DFT results

monoclinic Rb$_2$TlYF$_6$ in P2$_1$/c by r2SCAN meta-GGA => ΔH$_f$ -3.34 eV per atom
monoclinic NbPt$_8$Al$_2$ in C2/m by r2SCAN meta-GGA => ΔH$_f$ -0.71 eV per atom
rutile-type IrO$_2$ by SCAN+rVV10 => ΔH$_f$ -0.96 eV per atom; vs measured: formation enthalpy -58 kcal/mol (298 K)
tetragonal Ta$_2$B in I4/mcm by r2SCAN meta-GGA => ΔH$_f$ -0.59 eV per atom
orthorhombic Ru$_2$BC$_3$ in Fmm2 by SCAN+rVV10 (remark: doubtful: it includes the strain energy of another functional's geometry) => ΔH$_f$ 0.39 eV per atom
tetragonal SrLa$_2$YIr in P4/mmm by r2SCAN meta-GGA => ΔH$_f$ -0.36 eV per atom
orthorhombic Sr$_3$AsSb in Pmmn by SevenNet-0 (machine-learned potential) => ΔH$_f$ -1.09 eV per atom
Y12ScIn3 in P4/mmm by r2SCAN meta-GGA => ΔH$_f$ -0.23 eV per atom
trigonal YCrPoO$_6$ in P$\bar{3}$1c by r2SCAN meta-GGA => ΔH$_f$ -2.12 eV per atom
tetragonal Ti$_4$MnIn$_2$Ga in P4/mmm by r2SCAN meta-GGA => ΔH$_f$ -0.32 eV per atom
monoclinic Li$_2$HgP$_4$O$_{12}$ in P2$_1$/c by r2SCAN meta-GGA => ΔH$_f$ -2.19 eV per atom
monoclinic MoF$_5$ in C2/m by rVV10 => ΔH$_f$ -2.59 eV per atom; vs measured: formation enthalpy -1387.4 kJ/mol (monoclinic, 298 K)
Ir5CoAl4 in P4/mmm by PET-OMat-S (machine-learned potential) => ΔH$_f$ -0.72 eV per atom
monoclinic NaSr$_8$Cu$_{15}$O$_{16}$ in C2/m by HSE06 hybrid DFT => ΔH$_f$ -1.46 eV per atom
cubic Na$_3$VTe$_4$ in P$\bar{4}$3m by r2SCAN+SOC => ΔH$_f$ -0.68 eV per atom
rhombohedral Ba$_2$NiLi in R3m by AM05 (remark: doubtful: it includes the strain energy of another functional's geometry) => ΔH$_f$ 0.14 eV per atom
orthorhombic CsNa$_2$Gd$_2$(BO$_3$)(PO$_4$)$_2$ in Cmcm by r2SCAN meta-GGA => ΔH$_f$ -2.92 eV per atom
YAgSn2S4 in P2/m by TPSS (remark: doubtful: it includes the strain energy of another functional's geometry) => ΔH$_f$ -0.86 eV per atom
tetragonal LiYS$_2$ in I4$_1$/amd by MACE-MPA-0+D3(BJ) (machine-learned potential) => ΔH$_f$ -2.00 eV per atom
orthorhombic TiTaRuAl in Pmmm by DFT (PBEsol) => ΔH$_f$ -0.36 eV per atom
Y2CoNi9 in Imm2 by r2SCAN meta-GGA => ΔH$_f$ -0.25 eV per atom
hexagonal Sc$_3$Ni$_{11}$Si$_4$ in P6$_3$/mmc by r2SCAN meta-GGA => ΔH$_f$ -0.59 eV per atom
WC-type ZrS in P$\bar{6}$m2 by r2SCAN meta-GGA => ΔH$_f$ -1.86 eV per atom
orthorhombic Ni$_5$GeO$_4$(BO$_3$)$_2$ in Pnma by r2SCAN+U => ΔH$_f$ -1.80 eV per atom